Simulation summary

compound & symmetry & system & theory & remark & maximum zone-center phonon frequency (no LO-TO splitting) [cm^-1] \\
\hline
HfGe$_{2}$ (hafnium digermanide) & Cmcm & -3% biaxial strain parallel to (010) & MACE-MPA-0 (machine-learned potential) & without LO-TO splitting & 255 \\
InBi$_{3}$S$_{6}$ & R3m & +3% biaxial strain parallel to (0001) & r2SCAN+D3(BJ) & without LO-TO splitting & 259 \\
BiSb$_{3}$STe$_{5}$ & Pm & +1.2% uniaxial deformation along [001] & rVV10 & doubtful: differences from other cells or methods may come from unequal k-meshes, smearings or other settings; without LO-TO splitting & 166 \\
Ba2Ru3O9 & I23 & - & r2SCAN & has imaginary modes; without LO-TO splitting & 668 \\
CuNaPb$_{2}$S$_{2}$F$_{2}$ & P$\bar{4}$m2 & - & SevenNet-0 (machine-learned potential) & without LO-TO splitting & 306 \\
PbFCl-type samarium oxychloride & - & - & r2SCAN & without LO-TO splitting & 501 \\
CuAuRb$_{2}$S$_{2}$ & C2/m & - & HSE06 & without LO-TO splitting & 394 \\
ZrCr2Mn & F-43m & on the lattice of TiCr2Mn & r2SCAN & doubtful; without LO-TO splitting & 310 \\
Ca2AuO2Br & R-3m & - & PBEsol & without LO-TO splitting & 600 \\
TaSrO$_{3}$ & I4/mcm & - & SevenNet-l3i5 (machine-learned potential) & without LO-TO splitting & 716 \\
Ag$_{3}$Ir$_{2}$ & R$\bar{3}$m & - & HSE12s & without LO-TO splitting & 182 \\
AlIn$_{3}$P$_{2}$As$_{2}$ & Pmm2 & - & r2SCAN & without LO-TO splitting & 386 \\
TbY2Si6 & R-3m & - & PBEsol & not the ground state; without LO-TO splitting & 443 \\
Hf4Au4InGa3 & P-43m & at 2 GPa & PBEsol & without LO-TO splitting & 200 \\
Al$_{2}$Ga$_{2}$InP$_{5}$ & I$\bar{4}$m2 & - & PET-MAD-S 1.6 (machine-learned potential) & without LO-TO splitting & 456 \\
Al$_{2}$GaP$_{3}$ & Immm & - & GFN1-xTB (tight binding) & without LO-TO splitting & 257 \\